r²SCAN+D3(BJ) run on Ba3Sr3Zn2CdIn3 (space group Imm2) finished: electronic density of states near the Fermi level (within about 0.4 eV) = 0.691 states/eV per atom
r2SCAN meta-GGA run on ZrTaNb2 (space group P4/mmm), neutral Zr vacancy, 32-atom cell finished: electronic density of states near the Fermi level (within about 0.4 eV) = 1.299 states/eV per atom
r2SCAN meta-GGA run on La₃Ni₂N₃P₂ (space group I4/mmm), neutral N self-interstitial, periodic cell with 50 atoms finished: electronic density of states near the Fermi level (within about 0.4 eV) = 0.297 states/eV per atom
vdW-DF2 run on In₃N₂Sb (space group P31m), under uniaxial strain of +2% in the [0001] direction, other dimensions fixed finished: electronic density of states near the Fermi level (within about 0.4 eV) = 0.240 states/eV per atom